[SevenNet-0 (machine-learned potential)] collapsed tetragonal Ca122: unit cell volume = 167.4 Å³, number of atoms in the cell = 10
[r2SCAN] CuAgGaAlTe4 (space group C2): unit cell volume (16 atoms) = 463.1 Å³
[HSEsol] TaTlSrBaO6 (space group F-43m, cubic): unit cell volume (40 atoms) = 568.6 Å³
[PBEsol] Al3ScCd2O8 (space group R-3m, rhombohedral): unit cell volume (hexagonal axes, Z = 3) = 465.3 Å³, volume per atom = 11.08 Å³
[PET-OMAD-S (machine-learned potential)] Al2Ga2BAs5 (space group R3m, rhombohedral): unit cell volume (hexagonal axes, Z = 3) = 628.6 Å³
[OFR2] yttrium monotelluride (space group P-6m2, hexagonal): unit cell volume (2 atoms) = 57.26 Å³
[r2SCAN] Os4Re5B (space group P6_3/mmc, hexagonal): unit cell volume = 271.2 Å³, number of formula units Z = 2
[PBEsol] Al3GaSb4 (space group P-43m): unit cell volume = 232.2 Å³, number of formula units Z = 1